Q: What does DFT-HSE06 give for K₂FeGe₃Se₈ (No. 4) (structure from r2SCAN with the rVV10 vdW correction)?
A: The calculated min. direct gap is 2.25 eV.
Measurements on it find a band gap of 1.95 eV (monoclinic).

Q: What does DFT-HSE06 give for La₃AmZr₄O₁₄ (No. 166)?
A: The calculated min. direct gap is 3.53 eV.

Q: What does r2SCAN+U give for SrCu₃O₄ (No. 47)?
A: The calculated min. direct gap is 1.63 eV.

Task: estimate the DFT-r2SCAN result for Cu₃GeO₅ (No. 2).
Answer: calculated min. direct gap 1.19 eV

Q: What does DFT-HSE06 give for Fr₂TlInCl₆ (No. 225)?
A: The calculated min. direct gap is 4.00 eV, the calculated band-gap energy (incl. SOC) is 3.19 eV and the calculated Eg^dir (with SOC) is 3.91 eV.

Task: estimate the DFT-HSE06 result for LiTiTe2 (P-3m1).
Answer: calculated min. direct gap 1.10 eV

Q: What does DFT-HSE06 give for CsCoCrF₆ (No. 12)?
A: The calculated min. direct gap is 3.68 eV.

Task: estimate the DFT-HSE06 result for AuAlTe₂ (No. 9).
Answer: calculated min. direct gap 1.50 eV, calculated band-gap energy (incl. SOC) 1.38 eV and calculated Eg^dir (with SOC) 1.38 eV

Task: estimate the r2SCAN+U result for Sr₃Fe₂O₅ (No. 71).
Answer: calculated min. direct gap 1.81 eV and calculated band-gap energy (incl. SOC) 1.45 eV

Q: What does DFT-HSE06 give for RbAl(SeO₄)₂ (No. 164)?
A: The calculated min. direct gap is 5.25 eV and the calculated band-gap energy (incl. SOC) is 5.22 eV.

Q: What does DFT-HSE06 give for Ca₅Ti₂N₆ (No. 2)?
A: The calculated min. direct gap is 3.03 eV and the calculated band-gap energy (incl. SOC) is 2.87 eV.

Q: What does DFT-HSE06 give for MgSO4·5H2O (P-1)?
A: The calculated min. direct gap is 7.11 eV and the calculated band-gap energy (incl. SOC) is 7.10 eV.

Q: What does r2SCAN+U give for CaIn2CrF6 (Pmmn)?
A: The calculated min. direct gap is 2.07 eV.

Task: estimate the DFT-HSE06 result for Tb₂ZrSe₅ (No. 62) (remark: 4f levels left out).
Answer: calculated min. direct gap 1.54 eV

Task: estimate the DFT-HSE06 result for Cr₂RhWO₈ (No. 65).
Answer: calculated min. direct gap 1.22 eV

Task: estimate the DFT-HSE06 result for PrBiO2Cl2 (P4mm) (remark: 4f levels left out).
Answer: calculated min. direct gap 3.87 eV

Task: estimate the DFT-HSE06 result for K₄IrO₆ (No. 167).
Answer: calculated min. direct gap 1.41 eV

Q: What does DFT-HSE06 give for C4H8N10O6 (P21/c)?
A: The calculated min. direct gap is 4.15 eV and the calculated band-gap energy (incl. SOC) is 4.15 eV.

Q: What does DFT-HSE06 give for Rb₂MgSnSe₄ (No. 121)?
A: The calculated min. direct gap is 2.95 eV, the calculated band-gap energy (incl. SOC) is 2.81 eV and the calculated Eg^dir (with SOC) is 2.81 eV.

Task: estimate the DFT-HSE06 result for Tl3TbY2Te6 (C2/m) (remark: 4f levels left out).
Answer: calculated min. direct gap 1.66 eV, calculated band-gap energy (incl. SOC) 0.87 eV and calculated Eg^dir (with SOC) 1.43 eV

Task: estimate the DFT-HSE06 result for Cu2Ga2Te3Se (C2).
Answer: calculated min. direct gap 1.34 eV

Task: estimate the DFT-HSE06 result for C₁₀H₁₀N₁₂NiO₂ (No. 14).
Answer: calculated min. direct gap 3.76 eV

Task: estimate the HSE06+D3 result for zincblende BAs.
Answer: calculated min. direct gap 4.15 eV, calculated band-gap energy (incl. SOC) 1.72 eV, crystal density 5.40 g/cm³ and energy relative to competing phases -17 meV atom⁻¹
In experiments on it, the smallest direct gap is 4.12 eV (298 K, ellipsometry), the band gap is 1.82 eV (zincblende) and the density is 5.22 g/cm³.

Q: What does DFT-HSE06 give for RuBr₂Cl₂ (No. 65)?
A: The calculated min. direct gap is 1.90 eV.

Task: estimate the DFT-HSE06 result for Rb₂HfS₄ (No. 61).
Answer: calculated min. direct gap 3.11 eV, calculated band-gap energy (incl. SOC) 3.05 eV and calculated Eg^dir (with SOC) 3.11 eV

Task: estimate the DFT-HSE06 result for PbHg2CdF8 (I-4m2).
Answer: calculated min. direct gap 4.23 eV, calculated band-gap energy (incl. SOC) 3.38 eV and calculated Eg^dir (with SOC) 4.20 eV

Q: What does DFT-HSE06 give for C₁₀H₈O₅ (No. 2)?
A: The calculated min. direct gap is 4.00 eV and the calculated band-gap energy (incl. SOC) is 4.00 eV.

Q: What does DFT-HSE06 give for C₈H₈CaO₈ (No. 2)?
A: The calculated min. direct gap is 3.17 eV and the calculated band-gap energy (incl. SOC) is 3.17 eV.

Q: What does DFT-r2SCAN give for Rb₄KPu₃O₁₂ (No. 229)?
A: The calculated min. direct gap is 0.62 eV and the calculated band-gap energy (incl. SOC) is 0.20 eV.

Q: What does DFT-HSE06 give for FrKF₄ (No. 15)?
A: The calculated min. direct gap is 4.34 eV and the calculated band-gap energy (incl. SOC) is 4.20 eV.

Q: What does DFT-HSE06 give for C2H6NO4RbS2 (P21/c)?
A: The calculated min. direct gap is 7.20 eV and the calculated band-gap energy (incl. SOC) is 7.11 eV.

Q: What does DFT-HSE06 give for NdNiB5O10 (P21/c) (remark: 4f levels left out)?
A: The calculated min. direct gap is 5.33 eV.